{"compound": "Rb5P4", "space_group": "C2/m", "method": "r2SCAN+rVV10", "convex hull distance ΔE_hull [meV atom⁻¹]": 0.0, "cohesive energy of the solid [eV per atom]": 2.56, "density [g/cm^3]": 3.25}
{"compound": "Mg5Ir6Sn", "space_group": "Cmmm", "method": "r2SCAN", "bulk modulus [GPa]": 171}